Computed values

Compound & Symmetry & Functional & Result \\
\hline
MnFeCo$_6$Ni$_6$ & #174 & MEAM (force field) & volume of the unit cell 156.5 Å³; number of atoms in the cell 14; volume per atom 11.18 Å³ \\
Ga$_2$B$_2$N$_3$P & #156 & PBE+D3(BJ) & volume of the unit cell (8 atoms) 92.29 Å³ \\
B$_2$NP & #38 & PET-OMat-S+D3(BJ) (machine-learned potential) & volume of the unit cell (24 atoms) 289.2 Å³; volume per atom 12.05 Å³ \\
CuAu-type Ga$_{0.5}$In$_{0.5}$P & - & GFN1-xTB (tight binding) & volume of the unit cell 96.25 Å³; number of atoms in the cell 4 \\
Ta$_2$AgTe$_4$ & #156 & r²SCAN+rVV10 & volume of the unit cell (7 atoms) 181.7 Å³ \\
Cs$_2$MnF$_4$ (cesium tetrafluoromanganate(II)) & #139 & r²SCAN+U & volume of the unit cell 276.6 Å³; number of atoms in the cell 14 \\
Ce$_4$PaS$_{10}$ & #87 & r2SCAN & volume of the unit cell 705.9 Å³; number of atoms in the cell 30 \\
In3NP2 & P3m1 & rSCAN & volume of the unit cell (Z = 1) 132.5 Å³; volume per atom 22.08 Å³ \\
cubic strontium molybdate(IV) & #221 & r2SCAN & volume of the unit cell 62.91 Å³; number of formula units Z 1 \\
TiNiBe2 & Fm-3m & r2SCAN & volume of the unit cell (16 atoms) 165.8 Å³ \\
orthorhombic copper germanium selenide & - & LDA & volume of the unit cell 249.0 Å³; number of atoms in the cell 12 \\
CoPd & #221 & r2SCAN & volume of the unit cell (Z = 1) 27.36 Å³; volume per atom 13.68 Å³ \\
K$_2$InAs & #194 & PBEsol & volume of the unit cell 251.4 Å³; number of atoms in the cell 8 \\
Ti$_8$CN & #225 & OFR2 & volume of the unit cell 582.1 Å³; number of atoms in the cell 40 \\
Li4Na2HgPb & P4/mmm & PBEsol & volume of the unit cell 165.2 Å³; number of atoms in the cell 8; volume per atom 20.66 Å³ \\
ordered Sc$_{0.5}$In$_{0.5}$N & #166 & PET-MAD-S 1.6 (machine-learned potential) & volume of the unit cell (hexagonal axes) 142.9 Å³; number of atoms in the cell 12 \\
LuVN$_2$ & #194 & PET-OMAD-S (machine-learned potential) & volume of the unit cell (8 atoms) 81.54 Å³ \\
Ta$_3$Mo$_2$Rh & #65 & r2SCAN & volume of the unit cell (Z = 2) 196.2 Å³ \\
Mg$_3$Zn$_3$S$_5$Se & #156 & r2SCAN & volume of the unit cell (Z = 1) 259.9 Å³ \\
HfPd$_7$ & #225 & GFN1-xTB (tight binding) & volume of the unit cell (Z = 4) 537.4 Å³ \\
Sn$_2$GeSe$_6$ & #162 & r²SCAN+D3(BJ) & volume of the unit cell (Z = 1) 227.3 Å³ \\
Pt$_5$Al$_3$ & #65 & MACE-MPA-0 (machine-learned potential) & volume of the unit cell 236.7 Å³; number of atoms in the cell 16; volume per atom 14.80 Å³ \\
B19 MoIr & Pmma & LDA & volume of the unit cell 56.84 Å³; number of atoms in the cell 4 \\
Tl2Rh2O7 & Fd-3m & r2SCAN & volume of the unit cell (88 atoms) 1046 Å³ \\
KThMg$_2$P$_2$N & #129 & r²SCAN+rVV10 & volume of the unit cell 295.1 Å³; number of atoms in the cell 14; volume per atom 21.08 Å³ \\
alpha-titanium & #194 & PET-OMAD-S (machine-learned potential) & volume of the unit cell 33.43 Å³; number of atoms in the cell 2; volume per atom 16.71 Å³ \\
ZnBeSe$_2$ & #115 & r2SCAN & volume of the unit cell 79.48 Å³; number of formula units Z 1 \\
CuZnS$_2$ & #164 & r²SCAN+rVV10 & volume of the unit cell 143.4 Å³; number of atoms in the cell 8 \\
CdZnSeS & #24 & MACE-MPA-0 (machine-learned potential) & volume of the unit cell 397.7 Å³; number of formula units Z 4 \\
InRe3N6 & P6322 & r²SCANh & volume of the unit cell (20 atoms) 233.6 Å³; volume per atom 11.68 Å³ \\
open-framework silicon (Si24) & #63 & SCC-DFTB (tight binding) & volume of the unit cell 527.7 Å³; number of atoms in the cell 24 \\
Co2Fe & I4/mcm & MEAM (force field) & volume of the unit cell 147.2 Å³; number of formula units Z 4 \\